DFT results

Task: estimate the DFT-r2SCAN result for tetragonal Cs2BaCeF8 (space group I-4m2).
Answer: E_CB2 − E_CB1 0.00 eV, effective mass of a hole (m*_h) 11 mₑ, hole density-of-states effective mass 16 mₑ, VB effective density of states at 300 K 1.6e+21 cm⁻³ and E(VB) − E(VB−1) 0.00 eV